Computed values

According to HSE06 with spin–orbit coupling, Cd$_{2}$Sn$_{2}$As$_{3}$P (C2) has a undoped Seebeck coefficient with scattering by density of states (300 K) of -835 μV/K, a undoped Seebeck coefficient with scattering by density of states (600 K) of -405 μV/K and a undoped Seebeck coefficient with scattering by density of states (900 K) of -257 μV/K. At the r2SCAN with spin–orbit coupling level, Sr$_{8}$P$_{5}$F (I-4) shows a undoped Seebeck coefficient with scattering by density of states (900 K) of -706 μV/K.